Simulation summary

- NaClF in I4/mmm: r2SCAN cell volume V (12 atoms) 203.4 Å³, volume per atom 16.95 Å³